Computed values

1. K2AuSbCl6 in Fm-3m: GGA-PBEsol atomic volume 28.7 A^3/atom
2. LiH2N in P42/ncm: PBE+D3(BJ) static dielectric constant κ 6.4
3. hexagonal potassium cadmium telluride K$_6$CdTe$_4$ in #186: r2SCAN+rVV10 density 3.29 g/cm3, energy relative to competing phases -29 meV per atom, E$_{coh}$ per atom 2.69 eV atom⁻¹
4. orthorhombic BFY in #63: r2SCAN+rVV10 smallest principal value of ħω_p 1.09 eV, flat-surface solar absorptance 58 %, LSPR quality factor −ε′/ε″ (λ = 633 nm) 0.00, reflectance at 633 nm 43 %, daylight transmittance at a film thickness of 10 nm 82 %, difference in reflectivity between polarization directions at a wavelength of 633 nm 70 points
5. tetragonal B$_3$N$_2$P in #119: GGA-PBEsol G$_H$ 253.5 GPa, Young's modulus (Voigt–Reuss–Hill average) 581.7 GPa, elastic modulus C$_{11}$ 613.1 GPa, elastic modulus C$_{12}$ 52.63 GPa, elastic modulus C$_{13}$ 144.4 GPa
6. trigonal CSi in #156, at 2.5 gigapascals: GFN1-xTB (tight binding) m$_e$* 0.60 mₑ; vs experimental value: CSi (α, P63mc) at ambient pressure: electron mass = 0.6 m_e (averaged effective mass)
7. hexagonal rhenium carbide ReC$_2$ in #194: GGA-PBEsol lowest zone-center optical phonon frequency (negative if imaginary) -65.23 cm-1
8. cubic sodium actinium rhenium oxide NaAc$_2$ReO$_6$ in #225: r²SCAN highest magnetic moment on any atom 0.87 μB, net magnetization 0.17 T, magnitude of the spin polarisation P at the Fermi energy 100 %, ferromagnetic stabilization energy relative to the lowest competing magnetic order 33 meV per magnetic atom
9. trigonal silver yttrium bismuth sulfide Ag$_2$YBiS$_4$ in #156: GGA-PBE atomic volume 24.3 A^3/atom
10. monoclinic C$_3$N$_6$Sc$_2$ in #12: HSE calculated band gap 4.00 eV
11. tetragonal O$_8$SiSnZn$_4$ in #82, under biaxial strain of -1.5% in the (110) plane: rigid-ion Morse (force field) lowest zone-center optical phonon frequency (negative if imaginary) 90.10 cm-1
12. orthorhombic sodium calcium iridium oxide NaCa$_2$Ir$_3$O$_9$ in #63: r²SCAN (remark: the magnetic order is undecided) highest magnetic moment on any atom 0.55 μB, net magnetization 0.27 T, magnitude of the spin polarisation P at the Fermi energy 27 %